DFT results

LaNiAl₄Ge₂ (lanthanum nickel aluminum germanide) (space group R3̄m, no. 166), ε_biax = +2% in the (0001) plane
functional: r²SCAN
perpendicular strain ε⊥ along the (0001) normal: -1.033 %

V2WN3 (space group P3), +1% biaxial strain in the (0001) plane
functional: r²SCAN
perpendicular strain ε⊥ along the (0001) normal: -0.504 %

Ga2 Se2 Te1 (space group R3̄m, no. 166), ε_biax = +0.5% in the (0001) plane
functional: r2SCAN+rVV10
perpendicular strain ε⊥ along the (0001) normal: -0.449 %

AlB2-type scandium diboride, ε_biax = +0.8% in the (0001) plane
functional: GGA-PBEsol
perpendicular strain ε⊥ along the (0001) normal: -0.298 %